titanium telluride Ti₃Te, (111)-oriented film, thickness ≈ 7 Å by HSEsol+SOC => work function 3.84 eV
Ti2MoGe6 (C222), (201) surface by r2SCAN => work function 4.29 eV
BaSnBi2, (001) film, about 9 Å thick (on the ordered crystal's own axes), with As for the outermost Bi by HSE06 (remark: doubtful: the cells may differ in a second way, such as a distortion that only some of them made, so their differences needn't come from the stated change) => work function 3.80 eV
YPtAg intermetallic, (010)-oriented film, film thickness ~14 Å, plane indexed on the ordered lattice, Lu replacing the outermost Y atoms by PBEsol+U => work function 2.96 eV
CrAl4, (101) film, about 12 Å thick ({215} on the underlying tetragonal axes), with Au for the outermost Al by rMS-RPBEl => work function 4.43 eV
MnCoAl₂ intermetallic (P4/mmm, No. 123), (100) surface, terminated by 2 Al over MnCo by r2SCAN => work function 3.37 eV
B1 CTh, (100) surface by r2SCAN => work function 2.86 eV
BaIrIn₄ intermetallic (Pmma, No. 51), (100) surface, terminated by In over BaIrIn by r2SCAN => work function 3.72 eV
hafnium silicide Hf₃Si₂ (P4/mbm, No. 127), (110) surface, terminated by Si over Hf₂Si₂ by r2SCAN => work function 4.57 eV
iron silicide Fe₁₃Si₂ (P-1, No. 2), (032) surface by r2SCAN => work function 4.74 eV
manganese iron boride Mn₂FeB₂ (P4/mbm, No. 127), (100) surface, terminated by B over Mn by r2SCAN => work function 4.72 eV
OsIr₃Al₄ intermetallic (R-3m, No. 166), (11-20) surface by r2SCAN => work function 5.06 eV